According to PBEsol+DMFT at 600 K with a fixed double counting, paramagnetic, Fe4CoAl in P4/mmm has an energy gap from paramagnetic DMFT of 0.0 eV, a maximum root-mean-square z component of the instantaneous local moment in DMFT of 2.62 μ_B and a DMFT long-time local moment along one axis in the paramagnetic state, maximum over sites of 2.30 μ_B.

At the r2SCAN+DMFT at 600 K with a fixed double counting, paramagnetic level, V2PdC in P63/mmc shows an energy gap from paramagnetic DMFT of 0.0 eV, a mass enhancement m*/m from DFT+DMFT of 1.20, a γ per formula unit (DMFT) of 9.5 mJ/(mol K²), a maximum root-mean-square z component of the instantaneous local moment in DMFT of 1.78 μ_B and a DMFT long-time local moment along one axis in the paramagnetic state, maximum over sites of 0.19 μ_B.